DFT results

[DFT-r2SCAN] hexagonal NdPdP (space group No. 194), F interstitial defect (remark: 4f moments left out): binding energy of an extra fluorine atom to the host lattice = 3.60 eV, V(host + one F atom) − V(host) = 7.7 Å^3, net cell magnetic moment change ΔM for one added F atom = 0.00 μB